Computed values

When ordered Mg0.5Hg0.5Te0.75Se0.25 in Fmm2 is calculated with DFT-r2SCAN, the hole conductivity effective mass (directional harmonic mean) is 0.239 m₀, the highest zone-center phonon frequency of the computed cell is 270.6 1/cm and the enthalpy of mixing ΔH_mix from the P-4m2 end members MgHgTe2 and MgHgSe2 is 6.071 meV per atom.
We ran rVV10 on C6H9N3S2 in P2_1 (-2.4% isotropic strain within the (001) plane) (remark: doubtful: the cell isn't fully relaxed) and found that its hole conductivity effective mass (directional harmonic mean) is 3.621 m₀, its strain energy is 0.837 meV per atom and its average in-plane stress (tensile positive) is -0.467 GPa.
When ScInAu2O6 (scandium indium gold oxide) in P2/m is calculated with DFT-r2SCAN (remark: doubtful), the hole conductivity effective mass (directional harmonic mean) is 2.951 m₀.
We ran DFT-PBEsol on Sr2AlGa3S4Se4 in Pm and found that its hole conductivity effective mass (directional harmonic mean) is 0.736 m₀, its Voigt–Reuss–Hill shear modulus is 22.39 GPa, its VRH Young's modulus is 55.78 GPa, its highest zone-center phonon frequency of the computed cell is 438.7 1/cm, its enthalpy of mixing ΔH_mix from the Cccm end members SrGa2S2Se2 and SrAl2S2Se2 is 0.439 meV per atom and its Poisson's ratio (Hill) is 0.246.
We ran optPBE-vdW on ordered Cd0.2Zn0.8S0.8Se0.2 in Imm2 and found that its hole conductivity effective mass (directional harmonic mean) is 0.357 m₀.
When ThCaRbCsSe4 in P2/m is calculated with DFT-PBEsol (remark: doubtful), the hole conductivity effective mass (directional harmonic mean) is 0.690 m₀.
We ran rVV10 on C9H6AuClN3PS3 in P-1 (4 GPa) and found that its hole conductivity effective mass (directional harmonic mean) is 1.469 m₀.
We ran DFT-r2SCAN on As2ZrO5 in Cmc2_1 and found that its hole conductivity effective mass (directional harmonic mean) is 1.778 m₀.